Simulation summary

rhombohedral ZnFe3Nb2 (R-3m) | DFT (r2SCAN) | ρλ product along the least favorable axis: 24.7 ×10⁻¹⁶ Ω m²
orthorhombic AuPr2P3 (Pnma) | DFT (r2SCAN) | ρλ product along the least favorable axis: 276 ×10⁻¹⁶ Ω m²
monoclinic In3Cu2Sr2 (C2/m) | DFT (r2SCAN) | ρλ product along the least favorable axis: 28.8 ×10⁻¹⁶ Ω m²
tetragonal SnNbZr2 (P4/mmm) | DFT (r2SCAN) | ρλ product along the least favorable axis: 14.9 ×10⁻¹⁶ Ω m²
hexagonal ZrMg6Y2 (P6/mmm) | DFT (r2SCAN) | ρλ product along the least favorable axis: 23.0 ×10⁻¹⁶ Ω m² | spin polarisation of the current: -17 %
Ta4Nb3Sn (P4/mmm) | DFT (r2SCAN) | ρλ product along the least favorable axis: 10.3 ×10⁻¹⁶ Ω m²
tetragonal ordered LaNi2Sb0.5P1.5 (P-4m2) | DFT (r2SCAN) | ρλ product along the least favorable axis: 38.0 ×10⁻¹⁶ Ω m²
monoclinic SnAu2Te (P2_1/m) | r2SCAN+rVV10 | ρλ product along the least favorable axis: 149 ×10⁻¹⁶ Ω m²
tetragonal Ga2Ag5Ca2 (P4/mmm) | DFT (r2SCAN) | ρλ product along the least favorable axis: 17.3 ×10⁻¹⁶ Ω m²
tetragonal RhNiFe2 (I4/mmm) | DFT (r2SCAN) | ρλ product along the least favorable axis: 8.27 ×10⁻¹⁶ Ω m² | spin polarisation of the current: 46 %
hexagonal Nb3RuS6 (P6_322) | DFT (r2SCAN) | ρλ product along the least favorable axis: 192 ×10⁻¹⁶ Ω m²
monoclinic SnAgSe (P2_1/c) | r2SCAN+rVV10 | ρλ product along the least favorable axis: 190 ×10⁻¹⁶ Ω m²
orthorhombic Cu10HfSr (Pmmm) | DFT (r2SCAN) | ρλ product along the least favorable axis: 18.6 ×10⁻¹⁶ Ω m²
orthorhombic Ga6Ni5Sc3 (Pmmn) | DFT (r2SCAN) | ρλ product along the least favorable axis: 38.3 ×10⁻¹⁶ Ω m²
hexagonal Bi2MnZr3Hf3 (P-62m) | DFT (r2SCAN) | ρλ product along the least favorable axis: 149 ×10⁻¹⁶ Ω m²
orthorhombic VTaHf2Ge2 (Immm) | DFT (r2SCAN) | ρλ product along the least favorable axis: 21.6 ×10⁻¹⁶ Ω m²
monoclinic MoTaCe2N6 (P2_1/c) | DFT (r2SCAN) | ρλ product along the least favorable axis: 27.3 ×10⁻¹⁶ Ω m²
orthorhombic IrScLa (Pnma) | DFT (r2SCAN) | ρλ product along the least favorable axis: 22.4 ×10⁻¹⁶ Ω m²
monoclinic Sn6PtSb (C2/m) | DFT (r2SCAN) | ρλ product along the least favorable axis: 31.9 ×10⁻¹⁶ Ω m²
triclinic GaAg6Mg (P-1) | DFT (r2SCAN) | ρλ product along the least favorable axis: 12.5 ×10⁻¹⁶ Ω m²
PtCu2Au6 (C2/m) | DFT (r2SCAN) | ρλ product along the least favorable axis: 11.0 ×10⁻¹⁶ Ω m²
hexagonal GaSrGe (P-6m2) | DFT (r2SCAN) | ρλ product along the least favorable axis: 34.5 ×10⁻¹⁶ Ω m²
orthorhombic Zn8Cu2Ir (Immm) | DFT (r2SCAN) | ρλ product along the least favorable axis: 20.3 ×10⁻¹⁶ Ω m²
orthorhombic Y3SiTe2 (Immm) | r2SCAN+rVV10 | ρλ product along the least favorable axis: 28.3 ×10⁻¹⁶ Ω m²
Co3Ni (P21/m) | DFT (r2SCAN) | ρλ product along the least favorable axis: 9.79 ×10⁻¹⁶ Ω m² | spin polarisation of the current: 73 %
monoclinic Sc2La3S7 (Cm) | DFT (r2SCAN) | ρλ product along the least favorable axis: 468 ×10⁻¹⁶ Ω m²
hexagonal In3AuPdSc3 (P-6) | DFT (r2SCAN) | ρλ product along the least favorable axis: 24.3 ×10⁻¹⁶ Ω m²
tetragonal BiSnIn14 (P4/mmm) | DFT (r2SCAN) | ρλ product along the least favorable axis: 12.0 ×10⁻¹⁶ Ω m²
Gd3YAu4 (Pmm2) | DFT (r2SCAN) | ρλ product along the least favorable axis: 25.6 ×10⁻¹⁶ Ω m²
rhombohedral AuAg2F (R3m) | DFT (r2SCAN) | ρλ product along the least favorable axis: 71.8 ×10⁻¹⁶ Ω m²
tetragonal YLaSb (I4/mmm) | r2SCAN+rVV10 | ρλ product along the least favorable axis: 60.0 ×10⁻¹⁶ Ω m² | spin polarisation of the current: 39 %
monoclinic GaPt3La3 (C2/m) | DFT (r2SCAN) | ρλ product along the least favorable axis: 25.4 ×10⁻¹⁶ Ω m²